DFT results

r2SCAN+rVV10 predicts that tetragonal NbPd3Zn2 [P4/mmm] has a cell volume of 86.73 Å³ and a number of atoms in the cell of 6. DFT (PBEsol) gives monoclinic HfTiO4 [C2] a cell volume of 150.7 Å³ and a number of atoms in the cell of 12. PET-MAD-S 1.6 (machine-learned potential) predicts that monoclinic HfTiV3Mo2 [C2/m] has a cell volume (28 atoms) of 438.0 Å³. r2SCAN+rVV10 predicts that hexagonal Mg2Sc2Te5 [P63/mmc] has a cell volume (Z = 2) of 509.2 Å³ and a volume per atom of 28.29 Å³. r2SCAN meta-GGA predicts that trigonal Ba2Sr5I12 [P-3m1] has a cell volume (Z = 1) of 964.1 Å³ and a volume per atom of 50.74 Å³. PET-OMat-S (machine-learned potential) gives rhombohedral AuSn2Bi [R-3m] a cell volume (hexagonal axes, 12 atoms) of 330.9 Å³ and a volume per atom of 27.58 Å³. r2SCAN meta-GGA gives tetragonal V14Mn11C10 [I4/m] a cell volume (Z = 2) of 771.4 Å³ and a volume per atom of 11.02 Å³. r2SCAN+rVV10 predicts that monoclinic Sc2ZrAs2Se2 [P21/c] has a cell volume (28 atoms) of 635.6 Å³ and a volume per atom of 22.70 Å³. DFT-LDA predicts that CaF2-type CoSi2 has a cell volume of 147.6 Å³ and a number of formula units Z of 4. DFT (PBEsol) predicts that monoclinic InAlSb2 [C2] has a cell volume of 254.7 Å³ and a number of formula units Z of 2. PET-OMAD-S (machine-learned potential) predicts that monoclinic GaSc2AlN4 [P2/m] has a cell volume of 80.05 Å³ and a number of formula units Z of 1. BEEF-vdW predicts that Hf3MoW2N6 [R32] has a cell volume (hexagonal axes, 36 atoms) of 460.8 Å³. GFN1-xTB (tight binding) gives tetragonal SnGe3 [P-4m2] a cell volume of 104.3 Å³, a number of formula units Z of 1 and a volume per atom of 26.07 Å³. r2SCAN meta-GGA gives monoclinic Ca3MgZn2N2Sb2 [Pm] a cell volume of 207.7 Å³ and a number of atoms in the cell of 10. DFT-LDA gives hexagonal YCuAs [P-6m2] a cell volume of 53.66 Å³ and a number of atoms in the cell of 3. HSE06 hybrid DFT predicts that monoclinic Ag2Te2Se [C2/m] has a cell volume of 262.8 Å³ and a number of formula units Z of 2. r2SCAN meta-GGA predicts that orthorhombic TlSbO4 [Cmmm] has a cell volume of 158.8 Å³ and a number of atoms in the cell of 12. PET-OMat-S (machine-learned potential) predicts that monoclinic SrMnNiGe2 [C2] has a cell volume (Z = 6) of 558.6 Å³ and a volume per atom of 18.62 Å³. r2SCAN meta-GGA gives monoclinic W2HfTiSi2Ge6 [C2] a cell volume of 372.7 Å³ and a number of atoms in the cell of 24. r2SCAN meta-GGA predicts that Zn3PtO5 [Pca21] has a cell volume (Z = 4) of 410.8 Å³ and a volume per atom of 11.41 Å³. DFT (PBEsol) gives triclinic Mg4CdHgSe6 [P1] a cell volume (12 atoms) of 322.9 Å³ and a volume per atom of 26.91 Å³. vdW-DF-C09 gives chalcopyrite CuInTe2 a cell volume of 490.1 Å³, a number of formula units Z of 4 and a volume per atom of 30.63 Å³. DFT (PBE) predicts that orthorhombic SiGe [Pmma] has a cell volume (4 atoms) of 88.44 Å³ and a volume per atom of 22.11 Å³. r2SCAN meta-GGA gives orthorhombic Rh2Te [Pnma] a cell volume of 202.2 Å³ and a number of formula units Z of 4. DFT (PBEsol) gives cubic Li2LaIn [Fm-3m] a cell volume of 347.2 Å³ and a number of formula units Z of 4. DFT (PBE) predicts that EuCuAs [I41md] has a cell volume (12 atoms) of 255.2 Å³ and a volume per atom of 21.27 Å³. SevenNet-l3i5 (machine-learned potential) gives orthorhombic PtNiSi2 [Pmc21] a cell volume (Z = 2) of 109.4 Å³. DFT (PBEsol) predicts that orthorhombic SrAl2O4 [Pnma] has a cell volume (Z = 4) of 283.2 Å³. r2SCAN meta-GGA predicts that YLuZnIn [I4/mmm] has a cell volume (16 atoms) of 376.9 Å³. DFT (PBE) predicts that trigonal Si3C2Ge [P3m1] has a cell volume of 79.55 Å³ and a number of formula units Z of 1. PET-OMat-S (machine-learned potential) predicts that Mn3Fe2Co [Pm] has a cell volume (6 atoms) of 66.72 Å³. SevenNet-l3i5 (machine-learned potential) predicts that orthorhombic HfTiSi4 [Amm2] has a cell volume (12 atoms) of 183.8 Å³ and a volume per atom of 15.32 Å³.